DFT results

PET-MAD corrected by r2SCAN, by thermodynamic integration gives tetragonal lutetium pyrogermanate (Lu2Ge2O7) an enthalpy of fusion from a DFT-corrected potential of 156 kJ/mol, a relative volume change upon melting from a DFT-corrected interatomic potential of 4.3 % and a temperature of fusion (T_fus) of 1894 K.